Calculated properties

orthorhombic LaAg2Al10 (space group Fmmm, #69); r²SCAN; 3p-projected electron count per Al site in the occupied bands: 2.1; occupied Al 3p band centre relative to EF: -4.16 eV
trigonal MgZnSeS (space group P3m1, #156); r²SCAN; 3d-projected electron count per Zn site in the occupied bands: 10; centroid of the occupied Zn 3d PDOS (E_VBM = 0): -6.05 eV; 4p-projected electron count per Se site in the occupied bands: 5.3; centroid of the occupied Se 4p PDOS (E_VBM = 0): -2.02 eV; 3p-projected electron count per S site in the occupied bands: 5.4; centroid of the occupied S 3p PDOS (E_VBM = 0): -2.35 eV
monoclinic C10H20ClNO3 (space group Cc, #9); r²SCAN+rVV10; 2p-projected electron count per C site in the occupied bands: 2.9; centroid of the occupied C 2p PDOS (E_VBM = 0): -4.47 eV; 1s-projected electron count per H site in the occupied bands: 0.7; centroid of the occupied H 1s PDOS (E_VBM = 0): -4.72 eV; 2p-projected electron count per O site in the occupied bands: 4.7; centroid of the occupied O 2p PDOS (E_VBM = 0): -3.32 eV
cubic Sc12Cu6In (space group Im-3, #204); r²SCAN; 5p-projected electron count per In site in the occupied bands: 3.2; occupied In 5p band centre relative to EF: -2.05 eV
Ti2V4In3C3 (space group C2/c); r²SCAN; 5p-projected electron count per In site in the occupied bands: 2.3; occupied In 5p band centre relative to EF: -3.46 eV; 2p-projected electron count per C site in the occupied bands: 3.3; occupied C 2p band centre relative to EF: -4.32 eV
tetragonal Cs3Mn2Br2Cl5 (space group I4/mmm, #139); r²SCAN+U+rVV10; 3p-projected electron count per Cl site in the occupied bands: 5.7; centroid of the occupied Cl 3p PDOS (E_VBM = 0): -1.84 eV
AcPdPtO6 (space group P-31c); r²SCAN; 4d-projected electron count per Pd site in the occupied bands: 7.8; occupied Pd 4d band centre relative to EF: -4.11 eV; 5d-projected electron count per Pt site in the occupied bands: 7.4; occupied Pt 5d band centre relative to EF: -4.27 eV; 6d-projected electron count per Ac site in the occupied bands: 0.9; occupied Ac 6d band centre relative to EF: -3.53 eV
tetragonal ordered YIn0.5Al0.5 (space group P4/mmm, #123); r²SCAN; 3p-projected electron count per Al site in the occupied bands: 2.2; occupied Al 3p band centre relative to EF: -2.25 eV
Ag4InF7 (space group P-1); r²SCAN; 2p-projected electron count per F site in the occupied bands: 5.6; centroid of the occupied F 2p PDOS (E_VBM = 0): -3.97 eV
trigonal RbAgTcCl6 (space group P-31c, #163); r²SCAN+rVV10; 3p-projected electron count per Cl site in the occupied bands: 5.5; centroid of the occupied Cl 3p PDOS (E_VBM = 0): -2.68 eV
Tl2Cr2O7 (space group P-1); r²SCAN; 6s-projected electron count per Tl site in the occupied bands: 1.9; centroid of the occupied Tl 6s PDOS (E_VBM = 0): -2.07 eV; 6p-projected electron count per Tl site in the occupied bands: 0.4; centroid of the occupied Tl 6p PDOS (E_VBM = 0): -3.27 eV; 3d-projected electron count per Cr site in the occupied bands: 3.9; centroid of the occupied Cr 3d PDOS (E_VBM = 0): -4.02 eV
triclinic C10H16Br3HgN (space group P-1, #2); r²SCAN+rVV10; 2p-projected electron count per C site in the occupied bands: 3.0; centroid of the occupied C 2p PDOS (E_VBM = 0): -4.45 eV; 4p-projected electron count per Br site in the occupied bands: 5.6; centroid of the occupied Br 4p PDOS (E_VBM = 0): -0.88 eV